Simulation summary

We ran r²SCAN with HSE06 band edges on O_As in monoclinic Zn2Si2SbAs3 [C2, #5] (4c position, (x, y, z) = (0.25, 0.27, 0.74), growth chemical potentials minimizing the defect's E_form) and found that its ΔH_f (E_F = E_VBM + E_g/2) is 2.40 eV.
When the tetragonal ZrO2 (001)/orthorhombic Sr2SnS4 (100) interface, coincidence cell 2 is calculated with r²SCAN+rVV10, the work of separation is 0.718 J m⁻², the shortest nearest-neighbor distance across the interface is 2.40 Å and the interface dipole potential is 1.02 eV.
We ran MACE-MPA-0 (machine-learned potential) on rhombohedral Nb5C4N [R-3m, #166] (remark: without LO-TO splitting) and found that its highest-frequency Γ mode without LO–TO splitting is 633 cm-1.
We ran r²SCAN+rVV10 on the orthorhombic Cr3C2 (001)/tetragonal CdSnAs2 (100) interface (remark: this method failed a lab check: work of separation) and found that its work of separation is 2.32 J m⁻².